Computed values

Cs$_{2}$Ge$_{2}$O$_{3}$ (R-3m, rhombohedral); HSE06; volume of the unit cell (hexagonal axes): 506.4 Å³; number of atoms in the cell: 21
Rh (Fm-3m); PBE; volume of the unit cell (4 atoms): 56.66 Å³
K2MgZnF6 (Fm-3m); PBEsol; volume of the unit cell: 519.1 Å³; number of formula units Z: 4
GeSb$_{2}$Te$_{4}$ (R3m, rhombohedral); vdW-DF-cx; volume of the unit cell (hexagonal axes, 21 atoms): 636.5 Å³
HfZrSi$_{2}$O$_{8}$ (C222, orthorhombic); SevenNet-l3i5 (machine-learned potential); volume of the unit cell (24 atoms): 280.5 Å³
Zr$_{3}$In$_{2}$Al (P4/mmm, tetragonal); PET-OMat-S (machine-learned potential); volume of the unit cell: 127.5 Å³; number of atoms in the cell: 6; volume per atom: 21.24 Å³
HfPtSe$_{4}$ (P2/m, monoclinic); PBE+D3(BJ); volume of the unit cell: 134.4 Å³; number of atoms in the cell: 6
L12-ordered Pt$_{3}$Cu; PBEsol; volume of the unit cell (Z = 1): 56.71 Å³
TaMoN$_{2}$ (P-6, hexagonal); PBEsol; volume of the unit cell (Z = 3): 131.3 Å³; volume per atom: 10.95 Å³
Cd$_{2}$Ge$_{2}$PSbAs$_{2}$ (C2, monoclinic); LDA; volume of the unit cell (16 atoms): 398.7 Å³; volume per atom: 24.92 Å³
LaAgO (P4/nmm, tetragonal); PBEsol; volume of the unit cell: 123.3 Å³; number of formula units Z: 2
RbPdPuTe$_{3}$ (P2$_{1}$/m, monoclinic); r2SCAN+rVV10; volume of the unit cell: 412.7 Å³; number of formula units Z: 2